When Pd2Cu2Zn7 [Imm2] is calculated with r2SCAN meta-GGA, the volume is 13.9 Å³/atom. We ran r2SCAN+rVV10 on rhombohedral ordered Na0.5Li0.5SnI3 [R3] and found that its volume is 37.4 Å³/atom. When tetragonal Cu2GaBSe4 [I-4] is calculated with DFT-LDA, the volume is 18.6 Å³/atom. When tetragonal barium nickel phosphide Ba4NiP2 [I-42d] is calculated with r2SCAN meta-GGA, the volume is 32.9 Å³/atom.